With r2SCAN with HSE06 band edges, we obtain for an interstitial hydrogen atom in cubic IrPS (P2_13, No. 198) (growth conditions most conducive to defect formation) a formation energy E_f of the defect with charge +1 for a Fermi level at the top of the valence band of 0.61 eV, a formation energy E_f of the defect with charge 0 for a Fermi level at the top of the valence band of 3.08 eV and a formation energy E_f of the defect with charge -1 for a Fermi level at the top of the valence band of 4.31 eV. Calculations on gallium on the aluminum site in cubic Ga3AlN4 (P-43m, No. 215) (growth conditions most conducive to defect formation) with r2SCAN with HSE06 band edges yield a formation energy E_f of the defect with charge 0 for a Fermi level at the top of the valence band of 0.04 eV. With r2SCAN+rVV10 with HSE06 band edges, we obtain for a fluorine dopant on a tellurium site in tetragonal Sr3Te2S (I4/mmm, No. 139) (growth conditions most conducive to defect formation) (remark: further charges may be stable) a formation energy E_f of the defect with charge +1 for a Fermi level at the top of the valence band of -1.30 eV and a formation energy E_f of the defect with charge -1 for a Fermi level at the top of the valence band of 4.12 eV. With r2SCAN+rVV10 with HSE06 band edges, we obtain for sulfur on the cadmium site in monoclinic HgCd2S3 (Cc, No. 9) (4a site (0.0, 0.25, 0.5), most favorable growth conditions for the defect) (remark: further charges may be stable) a formation energy E_f of the defect with charge +2 for a Fermi level at the top of the valence band of 0.94 eV, a formation energy E_f of the defect with charge +1 for a Fermi level at the top of the valence band of 1.17 eV and a formation energy E_f of the defect with charge 0 for a Fermi level at the top of the valence band of 1.95 eV. Calculations on Al vacancy in Ca3Al2As4 (C2/c) (in the growth that favours it most) with r2SCAN with HSE06 band edges (remark: further charges may be stable) yield a formation energy E_f of the defect with charge +1 for a Fermi level at the top of the valence band of 1.87 eV, a formation energy E_f of the defect with charge -1 for a Fermi level at the top of the valence band of 2.13 eV, a formation energy E_f of the defect with charge -2 for a Fermi level at the top of the valence band of 2.73 eV and a formation energy E_f of the defect with charge -3 for a Fermi level at the top of the valence band of 3.49 eV. Calculations on calcium on the barium site in orthorhombic BaCaZnP2 (Cmc2_1, No. 36) (growth conditions most conducive to defect formation) with r2SCAN+rVV10 with HSE06 band edges yield a formation energy E_f of the defect with charge +2 for a Fermi level at the top of the valence band of 0.97 eV and a formation energy E_f of the defect with charge 0 for a Fermi level at the top of the valence band of 0.16 eV. With r2SCAN with HSE06 band edges, we obtain for an aluminum dopant on a magnesium site in orthorhombic MgSeO3 (magnesium selenite) (Pnma, No. 62) (growth conditions most conducive to defect formation) (remark: further charges may be stable) a formation energy E_f of the defect with charge +1 for a Fermi level at the top of the valence band of -0.68 eV. Calculations on F on Te's site in AgInGeTe4 (I-4) (in the growth that favours it most) with r2SCAN+rVV10 with HSE06 band edges yield a formation energy E_f of the defect with charge +1 for a Fermi level at the top of the valence band of 0.94 eV, a formation energy E_f of the defect with charge 0 for a Fermi level at the top of the valence band of 1.62 eV and a formation energy E_f of the defect with charge -1 for a Fermi level at the top of the valence band of 2.03 eV. With r2SCAN with HSE06 band edges, we obtain for a nitrogen dopant on an oxygen site in tetragonal barium tungstate (growth conditions most conducive to defect formation) a formation energy E_f of the defect with charge +3 for a Fermi level at the top of the valence band of -1.99 eV, a formation energy E_f of the defect with charge +2 for a Fermi level at the top of the valence band of -1.15 eV, a formation energy E_f of the defect with charge 0 for a Fermi level at the top of the valence band of 2.60 eV and a formation energy E_f of the defect with charge -1 for a Fermi level at the top of the valence band of 5.30 eV.